Simulation summary

With mBJ, we obtain for ZrGeO4 (I41/a) (+6.75% shear strain between [100] and [001]) (remark: doubtful) a directionally averaged hole effective mass (harmonic mean) of 1.562 m0.

With revTPSS, we obtain for B1 Ga1 O4 Sn1 (Pnma) a directionally averaged hole effective mass (harmonic mean) of 1.778 m0.

Calculations on Cd2 Mg6 S5 Te3 (P3m1) ((0001) in-plane biaxial strain of +1%, no out-of-plane cell relaxation) with r2SCAN+rVV10 yield a directionally averaged hole effective mass (harmonic mean) of 0.382 m0.

Calculations on In4Se5S (Cm) with r2SCAN+D3(BJ) yield a directionally averaged hole effective mass (harmonic mean) of 0.680 m0, a highest Γ-point phonon frequency of the simulation cell of 291.8 cm^-1 and a mixing energy relative to In2S3 and In2Se3 in the Cm structure of 4.466 meV atom⁻¹.

With DFT-PBEsol, we obtain for As1 Ga6 P3 Sb2 (Cm) (remark: doubtful: the gap is so narrow that the bands may be inverted) a directionally averaged hole effective mass (harmonic mean) of 0.123 m0.

With GAM, we obtain for Mg3 O6 Y2 (R3m) (remark: doubtful) a directionally averaged hole effective mass (harmonic mean) of 2.664 m0.

Calculations on Pb4 Se3 Sr1 Te2 (Cm) with DFT-r2SCAN (remark: doubtful) yield a directionally averaged hole effective mass (harmonic mean) of 0.412 m0.

With MGGAC, we obtain for ordered InAs0.8Sb0.2 (R3m) a directionally averaged hole effective mass (harmonic mean) of 0.172 m0.